Simulation summary

RPA predicts that Heusler Ni2NbAl (at the r²SCAN equilibrium geometry) has a cohesive energy (Ec) of 5.09 eV atom⁻¹.